formula; space group; system; functional; remark; ΔE vs. ferromagnetic start [meV per Cr atom]
CrPd8; I4/mmm; spins alternating (001) planes; DFT-r2SCAN; doubtful: it includes the strain energy of another functional's geometry; -11.99